Crystal; Symmetry; Case; Functional; Remark; Result
Ba2CaPd3O6; Fmmm, #69; cobalt dopant on a palladium site, on the 8g position, fractional coordinates 0.33, 0, 0; r²SCAN with HSE06 band edges; further charges may be stable; "E(+/0) - E_VBM 1.40 eV; E_CBM - E(+/0) 1.66 eV; E(0/-) - E_VBM 2.57 eV"
Y4PtTeS2; P2/m, #10; -; r2SCAN; -; "unscreened free-carrier plasma energy ħω_p 3.00 eV; smallest principal value of unscreened ħω_p 2.50 eV; energy of the lowest plasmon mode 15.64 eV; solar-weighted absorptance of an optically thick sample 57 %; daylight transmission at 10 nm thickness 57 %; width of the hyperbolic frequency range 0.00 eV"
Nb2Ge; Pnma; -; r2SCAN; -; "spectral reflectance R(λ) at 450 nm 50 %; spectral reflectance R(λ) at 550 nm 54 %; spectral reflectance R(λ) at 633 nm 56 %; spectral reflectance R(λ) at 650 nm 56 %"
Ca4Mg6Zn3In; P1, #1; -; PET-MAD-S 1.6 (machine-learned potential); -; bulk elastic modulus 33 GPa
R-3m RbPrSe2(0001) on I4/mmm Bi2O2Se(101); -; -; r²SCAN+rVV10; -; "interfacial work of separation 0.25 J m-2; shortest distance across the interface 2.82 angstrom"
sodalite-type Sr4Al6O12S; -; -; r²SCAN+SOC; -; "spin splitting of the valence band 0.00 meV; spin splitting ΔCB 0.00 meV"
MnPt3Se8; C2/m; -; r²SCAN+rVV10; -; average nearest-neighbor distance at the 6-coordinate Mn site 2.524 angstrom
MgHgPt3Si; R3m, #160; -; r2SCAN; -; ΔHf -0.6 eV atom⁻¹
LiCaBr3; P21/m; -; r²SCAN+rVV10; -; electron band mass 0.91 m₀
NbMnCoGa; F-43m, #216; neutral cobalt-site vacancy, supercell of 32 atoms; PBEsol; doubtful: the average over energy may be far from the value at the Fermi level itself, and can even change the other way; density of states within about 0.4 eV of the Fermi energy 1.091 states/eV per atom
Bi2Mo3Te3; P2_1/m, #11; -; r²SCAN+rVV10; -; "mass density 7.57 g cm⁻³; E_hull (compound itself excluded from the hull) 52 meV per atom; E_coh per atom 3.97 eV atom⁻¹"
La3NiPd2Sn3; P-62m; -; r2SCAN; -; bulk elastic modulus 87 GPa
RbLaGeSe4; P21; -; r²SCAN+rVV10; -; ΔHf -1.4 eV atom⁻¹
4H-SiC; -; boron–boron defect pair (B_Si–B_C); HSE06; -; "E(0/-) - E_VBM 1.42 eV; E_CBM - E(0/-) 1.72 eV; E(-/2-) - E_VBM 1.75 eV; E_CBM - E(-/2-) 1.39 eV"
SrAgScF6; P-31c, #163; -; r2SCAN; -; "m*_DOS (electrons) 0.65 m₀; CB effective density of states at 300 K 1.3e+19 cm⁻³; ΔE to next CB 0.91 eV; energy separation between the two highest valence bands 0.00 eV"
Nb3Te4(10-10)/Te(10-10) stack; -; -; r²SCAN+rVV10; -; "shortest distance across the interface 2.76 angstrom; interfacial dipole -0.670 eV"